Computed values

Ag$_{2}$SnTeS$_{2}$ (132) surface [Imm2] by r²SCAN => surface energy 0.32 J/m²
HoNiSn [Pnma] by r²SCAN => mean interband ε2 from 800 to 2500 nm 20
cubic Laves phase LaIr$_{2}$ by r²SCAN => mean Bader basin volume (La) 18.6 Å³, mean Bader basin volume (Ir) 19.2 Å³
Ag2ScAlTe4 [I-4] by r2SCAN+rVV10 => bulk over shear modulus 4.70, longitudinal sound speed 3.40 km/s, transverse sound speed 1.39 km/s, mean sound speed 1.57 km/s, Debye temperature 147 K, minimum lattice thermal conductivity 0.34 W/(m K)
Cu3RhO6 [R3] by r²SCAN => elastic constant (C11) 332 GPa, elastic constant (C12) 163 GPa, elastic constant (C13) 154 GPa, elastic constant (C33) 290 GPa, elastic constant (C44) 94.3 GPa, elastic constant (C14) -1.5 GPa
PbS$_{0.244}$Se$_{0.756}$ [Fm$\bar{3}$m], configurationally random alloy by HSE => calculated gap bowing -0.01 eV
Nb4RuMo3 [P4/mmm] by PET-MAD-S 1.6 (machine-learned potential) => bulk modulus 165 GPa
Tl2PBi [I-42d] by r²SCAN => volume 33.8 Å³ per atom
Al3PAs2 [Cmc21] by TPSS => hole mass (harmonic mean over directions) 0.378 m_e
amorphous B$_{0.7}$N$_{0.3}$:H (30 at.% H, mass density 2.272 g cm⁻³) by r2SCAN+rVV10 (remark: a learned potential made the glass; this method failed its lab check; its conductivities tend to be low) => Allen-Feldman thermal conductivity (100 K) 0.421 W/(m K), Allen-Feldman thermal conductivity (150 K) 0.710 W/(m K), Allen-Feldman thermal conductivity (200 K) 0.969 W/(m K), Allen-Feldman thermal conductivity (250 K) 1.19 W/(m K), Allen-Feldman thermal conductivity (400 K) 1.62 W/(m K), Allen-Feldman thermal conductivity (500 K) 1.79 W/(m K)
Nd2Zn15Ge2 [R-3m] by r²SCAN => energy of formation -0.23 eV per atom
PdSe6Br2 [P-1], electrons by HSE06+SOC => Seebeck coefficient at 900 K (doping 1e+18 per cm³) -745 μV/K, Seebeck coefficient at 900 K (doping 1e+19 per cm³) -547 μV/K, Seebeck coefficient at 900 K (doping 1e+20 per cm³) -349 μV/K, Seebeck coefficient at 900 K (doping 1e+21 per cm³) -150 μV/K
La2AgCuO2Se2 [P-4m2] by r²SCAN => gap slope with pressure 47.0 meV/GPa, calculated gap slope with log volume -3.53 eV, calculated least direct gap slope with log volume -3.53 eV, hydrostatic bulk modulus 75.0 GPa
Tm$_{5}$(BO$_{3}$)$_{2}$F$_{9}$ [C2/c] by r²SCAN => elastic constant (C46) -14.4 GPa
FeIrPdGa [F$\bar{4}$3m] by r²SCAN => density 12.66 g/cm³, mean distance to the nearest neighbour 2.624 Å, lattice constant a 6.060 Å, mean distance from the Pd site to its 8 nearest neighbours 2.624 Å
Ca$_{2}$NF [Fd$\bar{3}$m], N vacancy (V$_{N}$) by r2SCAN with HSE06 band edges => emission width at 300 K (electron capture at charge +2) 0.48 eV
Ti$_{3}$Fe$_{8}$Sn [R3m] by r²SCAN => nearest neighbours (Fe–Fe) 2.41 Å, nearest neighbours (Ti–Fe) 2.81 Å, nearest neighbours (Fe–Sn) 2.85 Å
In$_{2}$Ga$_{3}$As$_{3}$S$_{3}$ [Pmm2] by HSE06+SOC => undoped carriers of each sign (900 K) 5.1e+14 per cm³
LaMgGeF [P4/nmm] by r2SCAN+SOC => valence spin splitting 0.00 meV, valence spin splitting coefficient α 0.00 eV Å, conduction spin splitting 0.00 meV, conduction spin splitting coefficient α 0.00 eV Å
CuAsO$_{3}$ [R$\bar{3}$], mobile holes (h⁺) by HSE06+SOC (remark: The holes are so heavy that they may hop rather than move in bands, which the calculation assumes) => Seebeck coefficient at 600 K (doping 1e+18 per cm³) 366 μV/K, Seebeck coefficient at 600 K (doping 1e+19 per cm³) 664 μV/K, Seebeck coefficient at 600 K (doping 1e+20 per cm³) 473 μV/K, Seebeck coefficient at 600 K (doping 1e+21 per cm³) 274 μV/K
BaMgIn2Ge [Imm2] by r²SCAN => energy of formation -0.47 eV per atom
wadeite-type Rb$_{2}$TiSi$_{3}$O$_{9}$, at 300 K by r²SCAN => frequency below which heat is carried (50%) 63 cm-1, frequency below which heat is carried (90%) 373 cm-1
KSrCdBr$_{5}$ [C2/c] by r2SCAN+rVV10 => energy of formation -1.73 eV per atom
V$_{12}$FeGa$_{3}$ [Pmmm] by r²SCAN => electrons per atom (filled shells, V 3d) 4.0, band centre from the Fermi level (filled shells, V 3d) -1.58 eV, electrons per atom (filled shells, Fe 3d) 6.8, band centre from the Fermi level (filled shells, Fe 3d) -2.42 eV, electrons per atom (filled shells, Ga 4s) 1.2, band centre from the Fermi level (filled shells, Ga 4s) -7.35 eV